Task: estimate the r2SCAN with HSE06's shift result for amorphous In84Si16 oxide (remark: a learned potential made the glass).
Answer: n at 633 nm 2.015